[r2SCAN] Pr₂Te₄O₁₁ (C2/c, no. 15): conventional cell volume = 1066 Å³, number of formula units Z = 4
[SG4] NaTe (Pbam, no. 55): unit cell volume (8 atoms) = 219.7 Å³